Computed values

r2SCAN+rVV10 predicts that amorphous Si57Al43 oxynitride with 10% N (remark: a learned potential made the glass) has a harmonic vibrational heat capacity per unit mass at 500 K of 0.987 kJ/(kg K) and a harmonic vibrational heat capacity per unit mass at 600 K of 1.05 kJ/(kg K).

DFT (PBEsol) predicts that CaTaGe in P4/nmm has an electronic DOS in a window of about ±0.2 eV centered on the Fermi energy of 0.489 states/eV per atom, a direction-averaged ω_p of 3.350 eV, a basal-plane Drude plasma energy ħω_p of 4.029 eV, an unscreened plasma frequency along c of 1.091 eV, a product of resistivity and electron mean free path, averaged over directions of 22.07 10⁻¹⁶ Ω m² and an ab-plane ρ × λ of 16.21 10⁻¹⁶ Ω m².

r2SCAN meta-GGA gives La2AgZn in P4/mmm a d_NN(La–Zn) of 3.23 Å and a d_NN(La–Ag) of 3.32 Å.

r2SCAN meta-GGA gives Ba6ZrO8 in Fm-3m a cell volume per atom of 21 Å^3/atom.

r2SCAN+U predicts that MnSbO4 in Cmmm has an electron DOS effective mass of 15 m_e, a N_c at 300 K of 1.4e+21 cm^-3, a gap to the next-higher conduction band in the same spin channel of 1.28 eV, a valence-band hole effective mass of 3.7 m_e, a m_dh* of 7.1 m_e and a hole effective density of states (Nv) at 300 K of 4.8e+20 cm^-3.

r2SCAN meta-GGA gives TiTa6Nb in Amm2 an ω_p of 6.47 eV, an RMS Fermi velocity of 4.56 ×10⁵ m/s, a product of electrical resistivity ρ and carrier mean free path λ of 5.70 ×10⁻¹⁶ Ω m², a ħω_p,min of 6.38 eV, a plasma frequency along the direction where it is highest of 6.60 eV and a resistivity × MFP along the best axis of 5.51 ×10⁻¹⁶ Ω m².

r2SCAN+rVV10 gives AgAuTe2 in Immm a d_NN(Au–Te) of 2.74 Å and a d_NN(Ag–Te) of 2.87 Å.

HSE06 hybrid DFT predicts that calcium ferrite-type CaAl2O4 in Pnma has a calculated VBM–CBM gap of 6.8 eV.

r2SCAN meta-GGA predicts that Zr6Sn2O in P4/mnc (remark: metallic, and in good metals electrons carry most of the heat) has a ratio of bulk modulus to shear modulus of 4.84, a longitudinal sound velocity v_L of 4.63 km/s, a shear wave velocity of 1.86 km/s, a mean sound velocity v_m of 2.11 km/s, a Debye temperature (Θ_D) of 231 K and a minimum lattice contribution to the thermal conductivity of 0.63 W/(m K).

r2SCAN+rVV10 predicts that C13H16Ru in P-1 has a shear elastic modulus of 6.7 GPa, a modulus of elasticity in tension of 17.2 GPa, a transverse contraction ratio of 0.28, a density of 1.84 g/cm³, a modulus of hydrostatic compression of 13.0 GPa and an elastic anisotropy index Aᵁ of 1.3.

r2SCAN+U predicts that AgCoIrO6 in P-31c has an incompressibility of 114 GPa.

r2SCAN+rVV10 gives CrV2S6 in P2/c (T/K = 300) a frequency below which phonons contribute 50% of κ_L in 100 nm grains of 54 1/cm and a frequency below which phonons contribute 90% of κ_L in 100 nm grains of 121 1/cm.

SOGGA predicts that the point defect Hf_{i} (q = 0) in Hf2CSi in P6_3/mmc (32-atom supercell, referenced to the pure elements) (remark: doubtful: it includes the strain energy of another functional's geometry) has a formation energy E_f of 1.6 eV.

r2SCAN meta-GGA gives K2NiF4-type Ca2GeO4 in I4/mmm (+0.75% biaxial strain in the (100) plane) an effective mass of electrons of 0.43 m_e.

r2SCAN meta-GGA predicts that CrGe2 in I4/mmm has an enthalpy of formation of 0.2 eV/atom.

HISS predicts that TiTa3C2 in P3m1 has a calculated VBM–CBM gap of 0.0 eV.